## ClCuLaN (R3m, no. 160)
PET-MAD-S 1.6 (machine-learned potential) results
unit-cell volume (hexagonal axes): 274.9 Å³
number of atoms in the cell: 12

## In2Si2Sn3 (P1, no. 1)
r²SCAN results
volume of the conventional unit cell (77 atoms): 2223 Å³
volume per atom: 28.87 Å³